Calculated properties

formula  space group  functional  result
hexagonal KCuTe  P-6m2  SevenNet-l3i5 (machine-learned potential)  cell volume V (Z = 1) 89.39 Å³
tetragonal IrPt3  P4/mmm  rev-vdW-DF2  cell volume V (Z = 1) 60.72 Å³
tetragonal Zn4ZrP2Bi2  P4/mmm  LDA  unit cell volume 190.5 Å³; number of atoms in the cell 9
monoclinic Ag9CuIn2Sn4  Cm  PBEsol  volume of the unit cell (Z = 2) 606.5 Å³
orthorhombic Ba16HgPt7O24  Amm2  HSE06  conventional cell volume 1702 Å³; number of formula units Z 2
tetragonal MgMnTe2  P-4m2  LDA  cell volume V 119.9 Å³; number of formula units Z 1
raspite (PbWO4)  P21/c  r2SCAN  volume of the conventional unit cell 363.8 Å³; number of formula units Z 4
tetragonal Ir4Zn3Si  I4/mmm  PBEsol  unit-cell volume 210.5 Å³; number of atoms in the cell 16; volume per atom 13.16 Å³
body-centered cubic Mo  -  PW91  unit cell volume 31.55 Å³; number of atoms in the cell 2
cubic PtGe  P213  BLYP  cell volume V 147.7 Å³; number of formula units Z 4
hexagonal ZrBi  P63/mmc  PBEsol  unit cell volume (8 atoms) 207.6 Å³
cubic LuNbAl4  F-43m  MACE-MPA-0 (machine-learned potential)  cell volume 419.2 Å³; number of atoms in the cell 24
tetragonal CoNiSi4  P4/mmm  PBEsol  unit-cell volume 75.89 Å³; number of formula units Z 1
InGaNAs  R3m  PET-MAD-S 1.6 (machine-learned potential)  volume of the conventional unit cell (hexagonal axes, Z = 3) 228.3 Å³
monoclinic Rb3NaPd2H4  P21/m  r2SCAN  cell volume V 432.0 Å³; number of atoms in the cell 20
tetragonal Mn2PtO6  P42/mnm  r2SCAN  cell volume V (Z = 2) 175.0 Å³; volume per atom 9.720 Å³
Fe4Ir3Al  P21/m  r2SCAN  unit-cell volume (Z = 2) 210.4 Å³
rhombohedral CaRh2TeO6  R3  r2SCAN  unit-cell volume (hexagonal axes, 30 atoms) 356.1 Å³
Zr2SnC MAX phase  P63/mmc  vdW-DF3-opt2  cell volume V (Z = 2) 142.8 Å³
tetragonal Tl2BaPbTe4  I-42m  r2SCAN+rVV10  volume of the conventional unit cell (Z = 2) 552.2 Å³
tetragonal RbBrCl3  I4/mmm  r2SCAN  unit cell volume 672.0 Å³; number of atoms in the cell 20; volume per atom 33.60 Å³
Na3AgSn2O6  C2/m  r2SCANh  volume of the conventional unit cell (Z = 2) 295.9 Å³
CaCo2Sn2  I4/mmm  r2SCAN  unit cell volume 197.3 Å³; number of formula units Z 2
orthorhombic Tm5Si2Sb2  Cmce  r2SCAN  unit cell volume 888.1 Å³; number of atoms in the cell 36; volume per atom 24.67 Å³
monoclinic Co2SbAsSe2  P21  r2SCAN+rVV10  volume of the unit cell (12 atoms) 200.7 Å³
Ti3C2 MXene  P63/mmc  PBEsol  volume of the conventional unit cell 120.0 Å³; number of atoms in the cell 10
monoclinic GdGa2AlO6  Cm  PBE  volume of the conventional unit cell (20 atoms) 246.7 Å³; volume per atom 12.34 Å³
tetragonal Ga2Te5  I4/m  HSE06  cell volume V 454.6 Å³; number of atoms in the cell 14; volume per atom 32.47 Å³
rhombohedral Au2Cu3  R-3m  PBEsol  conventional cell volume (hexagonal axes) 209.8 Å³; number of atoms in the cell 15
zinc blende ZnSe  F-43m  LDA  cell volume V 174.6 Å³; number of formula units Z 4
rhombohedral Ni4Zn  R-3m  MACE-MPA-0 (machine-learned potential)  cell volume V (hexagonal axes) 170.6 Å³; number of formula units Z 3
orthorhombic ordered TiGe0.25Si1.75  I212121  r2SCAN  unit cell volume 681.1 Å³; number of atoms in the cell 48